DFT results

Formula; Space group; Method; Remark; Result
Fe7PtN2; Fm-3m; r2SCAN; -; "cell volume V (40 atoms) 446.4 Å³; volume per atom 11.16 Å³"
trigonal Ru8Ti6Sb3; P3m1; r2SCAN; -; "cell volume V 265.2 Å³; number of formula units Z 1; volume per atom 15.60 Å³"
monoclinic CrRbCl3; C2/c; r2SCAN+U; -; "cell volume V (20 atoms) 543.6 Å³; volume per atom 27.18 Å³"
alpha-CO; P213; LDA; -; "cell volume V 134.1 Å³; number of formula units Z 4"
trigonal Cu2CdBaP2; P-3m1; OFR2; -; cell volume V (Z = 1) 114.1 Å³
monoclinic ZnPSeS2; C2/m; HSE06+D3; -; cell volume V (20 atoms) 427.7 Å³
monoclinic BiS2; C2/m; vdW-DF-cx; -; "cell volume V 558.2 Å³; number of formula units Z 8"
hexagonal NbTi6Sc; P-6m2; PBE; -; cell volume V (Z = 1) 145.6 Å³
BeSe; P-3m1; SevenNet-0+D3(BJ) (machine-learned potential); doubtful: it relaxed to a cell whose proportions differ from the given one's by over 8%; "cell volume V 71.71 Å³; number of atoms in the cell 4"
CaCoTi(PO4)3; R3c; r2SCAN; -; "cell volume V (hexagonal axes, 108 atoms) 1372 Å³; volume per atom 12.70 Å³"
D019 Ir3W; -; optB88-vdW; -; "cell volume V 117.8 Å³; number of formula units Z 2"
trigonal ordered Ge0.875Si0.125; P3m1; PBEsol; -; cell volume V (8 atoms) 178.9 Å³
trigonal LuAlO3; P3m1; MACE-MPA-0 (machine-learned potential); -; cell volume V (5 atoms) 61.83 Å³
rhombohedral LuNa3Br6; R3; r2SCAN+SOC; -; "cell volume V (hexagonal axes, Z = 3) 907.3 Å³; volume per atom 30.24 Å³"
ErPdBi; F-43m; r2SCAN; -; cell volume V (Z = 4) 296.7 Å³
orthorhombic Al5Ni2La; Immm; r2SCAN; -; "cell volume V (16 atoms) 271.8 Å³; volume per atom 16.99 Å³"
rhombohedral Al4Ni; R-3m; PBEsol; -; "cell volume V (hexagonal axes) 218.9 Å³; number of atoms in the cell 15; volume per atom 14.59 Å³"
triclinic Ni2P2Se3S3; P1; r2SCAN+rVV10; -; "cell volume V 200.5 Å³; number of atoms in the cell 10"
trigonal Ge11Si; P3m1; GFN1-xTB (tight binding); -; "cell volume V (Z = 1) 289.6 Å³; volume per atom 24.13 Å³"
θ-Al2O3; C2/m; MACE-MPA-0+D3(BJ) (machine-learned potential); -; "cell volume V 189.5 Å³; number of atoms in the cell 20"
tetragonal BiCsFr2H2F4; I4/mmm; HSE06; -; "cell volume V 528.8 Å³; number of formula units Z 2"
Ca3Ni8Pt; R-3m; r2SCAN; -; "cell volume V (hexagonal axes) 527.0 Å³; number of atoms in the cell 36"
hexagonal CrHfN2; P-6m2; PBEsol; -; cell volume V (4 atoms) 39.06 Å³
hexagonal WOCl2; P63/m; r2SCAN+rVV10; -; "cell volume V 587.5 Å³; number of formula units Z 6"